Calculated properties

crystal	symmetry	theory	remark	result
Ag1 Al3 Ti2	#65	EAM (force field)	doubtful: it relaxed to a cell whose proportions differ from the given one's by over 8%	unit-cell volume (12 atoms) 208.9 Å³
Ir1 Mo1 O5	#38	GGA-PBEsol	-	unit-cell volume 180.9 Å³; number of formula units Z 2
Ga1 Rh3	#194	HSE	-	unit-cell volume (8 atoms) 109.0 Å³; volume per atom 13.63 Å³
YTiGe	P4/nmm	MACE-MPA-0 (machine-learned potential)	-	unit-cell volume (6 atoms) 125.4 Å³
Be4 Ge1 Ru1	#216	r²SCAN	-	unit-cell volume 228.6 Å³; number of formula units Z 4; volume per atom 9.524 Å³
Ca3 Ce1 Na2 Se6	#12	r²SCAN+rVV10	-	unit-cell volume 615.1 Å³; number of formula units Z 2
barium silicide	#212	SG4	-	unit-cell volume 292.7 Å³; number of formula units Z 4
NbNi2In	Fm-3m	SOGGA	-	unit-cell volume 225.8 Å³; number of atoms in the cell 16; volume per atom 14.11 Å³
Cu3VSe4	Pmn21	GGA-PBEsol	-	unit-cell volume 326.3 Å³; number of formula units Z 2
Cl1 I2 Sc1	#12	r²SCAN+D3(BJ)	-	unit-cell volume (Z = 4) 573.1 Å³
Ir2 Ru1 Zr1	#123	GGA-PBEsol	-	unit-cell volume 60.58 Å³; number of formula units Z 1
NaMg6AlGe3O13(OH)F	P-1	r²SCAN	-	unit-cell volume 592.9 Å³; number of formula units Z 2
B2 Br1 I5	#6	optB88-vdW	-	unit-cell volume (8 atoms) 273.5 Å³
In3 S1 Se1	#10	HSE	-	unit-cell volume 261.8 Å³; number of formula units Z 2
As1 Pd1 V4	#124	GGA-PBE	-	unit-cell volume 174.4 Å³; number of atoms in the cell 12
α-nickel sulphide	-	GGA-PBE	-	unit-cell volume (Z = 2) 53.53 Å³
C16 Co3 Cr1 N1 O14	#11	r²SCAN+rVV10	-	unit-cell volume 1038 Å³; number of atoms in the cell 70
Pt2ZnGa	P4/mmm	r²SCAN	-	unit-cell volume 57.68 Å³; number of formula units Z 1
As1 P1 Se8 Ti2	#12	r²SCAN+D3(BJ)	-	unit-cell volume (24 atoms) 535.9 Å³
As2 Pb2 Sr1	#166	r²SCAN+rVV10	-	unit-cell volume (hexagonal axes, 15 atoms) 449.5 Å³
Rh2 Sc1 Si2	#139	r²SCAN	-	unit-cell volume 153.9 Å³; number of formula units Z 2
Nb1 V2 W3	#12	r²SCAN	-	unit-cell volume (Z = 4) 368.4 Å³; volume per atom 15.35 Å³
SiGe9	R3m	HSE	-	unit-cell volume (hexagonal axes) 679.2 Å³; number of formula units Z 3
ZrPd2In	Fm-3m	GGA-PBEsol	-	unit-cell volume 278.8 Å³; number of formula units Z 4; volume per atom 17.43 Å³